Calculated properties

1. Cu2SnSiO6 in Pmm2, +1.5% shear strain between [100] and [010]: HSE (remark: not the ground state; without LO-TO splitting) highest Γ-point phonon frequency 1006 cm⁻¹
2. Al4Pd4Ca3 in I-43m: r²SCAN Fermi-level density of states 0.49 per eV per atom
3. C4H11N9O8 in P-1: r2SCAN+rVV10 calculated minimum vertical gap between the valence and conduction bands 2.31 eV
4. Zr9Sc4S24 (111) in C2/m: r2SCAN+rVV10 E_surf 0.55 J/m2